Calculated properties

PET-OMat-S (machine-learned potential) gives Br4 Cs2 In1 Tl1 (space group No. 10) a minimum optical phonon frequency ω_min at the Γ point (imaginary modes negative) of 10.43 1/cm.
r²SCAN predicts that F4 O2 Rb2 Te1 (space group No. 87) (-2.4% [001] uniaxial strain) has a minimum optical phonon frequency ω_min at the Γ point (imaginary modes negative) of 48.48 1/cm, a one-third of the trace of the high-frequency dielectric tensor of 2.130, an orientationally averaged refractive index in the long-wavelength limit of 1.459 and a n_e − n_o of 0.042.
PBEsol predicts that TaPtSi (space group P63mc) has a minimum optical phonon frequency ω_min at the Γ point (imaginary modes negative) of 86.40 1/cm.
LDA gives Bi1 S1 Te1 (space group No. 12) a minimum optical phonon frequency ω_min at the Γ point (imaginary modes negative) of 33.04 1/cm.
HSE06 gives Au2Ga2GeO6 (space group C2/m) (at 9 GPa) a minimum optical phonon frequency ω_min at the Γ point (imaginary modes negative) of 91.40 1/cm.
HSE06 predicts that CrSi2-type TaGe₂ has a minimum optical phonon frequency ω_min at the Γ point (imaginary modes negative) of 68.21 1/cm.
r²SCAN predicts that As3 Ga1 P4 Sb6 (space group No. 160) (lattice parameters set to In₆GaP₄As₃ values) has a minimum optical phonon frequency ω_min at the Γ point (imaginary modes negative) of -101.4 1/cm.
PBEsol gives Rh1 Sb1 V1 (space group No. 216) (under 2.5 GPa pressure) a minimum optical phonon frequency ω_min at the Γ point (imaginary modes negative) of 208.0 1/cm.
PET-MAD-S 1.6 (machine-learned potential) predicts that O6 Ra2 Se1 Zn1 (space group No. 225) has a minimum optical phonon frequency ω_min at the Γ point (imaginary modes negative) of 103.0 1/cm.
PBEsol predicts that As5 B1 Ga4 (space group No. 160) (+1% axial strain along [112̄0] at fixed cross-section) has a minimum optical phonon frequency ω_min at the Γ point (imaginary modes negative) of 45.56 1/cm.
r²SCAN predicts that Al3 As1 In1 N3 (space group No. 160) (biaxially strained by +1.5% in the (0001) plane, cell otherwise fixed) has a minimum optical phonon frequency ω_min at the Γ point (imaginary modes negative) of 83.88 1/cm.
PBEsol predicts that Bi4 O7 (space group No. 2) (-2% equibiaxial strain in (001)) has a minimum optical phonon frequency ω_min at the Γ point (imaginary modes negative) of 49.75 1/cm.
PBEsol gives Mg4CuSi (space group I422) a minimum optical phonon frequency ω_min at the Γ point (imaginary modes negative) of 130.7 1/cm, a phonon-limited basal-plane resistivity at 300 K of 12.69 μΩ cm, a phonon-limited resistivity along the c axis at 300 K of 10.23 μΩ cm, an electron-phonon interaction constant lambda of 0.337 and a conduction-electron mean free path at 300 K of 12.33 nm.